Simulation summary

Compound; Space group; Theory; Result
Cu8AgAu; P2/m; HSE03; "unit cell volume (Z = 1) 134.2 Å³; volume per atom 13.42 Å³"
rocksalt indium antimonide; -; r2SCAN+rVV10; unit cell volume (Z = 4) 221.8 Å³
WLu₆O₁₂; #148; DFT (r2SCAN); unit cell volume (hexagonal axes, 57 atoms) 734.2 Å³
InCd₃; #63; r2SCAN+rVV10; "unit cell volume 365.0 Å³; number of atoms in the cell 16"
Pd₄ZrCaP₄; #12; DFT (r2SCAN); "unit cell volume 321.1 Å³; number of atoms in the cell 20"
hcp copper; #194; CHGNet 0.3.0 (machine-learned potential); "unit cell volume 23.62 Å³; number of atoms in the cell 2"
Zn₂InZr; #123; PET-OMAD-S (machine-learned potential); "unit cell volume 70.73 Å³; number of atoms in the cell 4"
HfYb₂H₈; #44; DFT (r2SCAN); unit cell volume (Z = 2) 194.3 Å³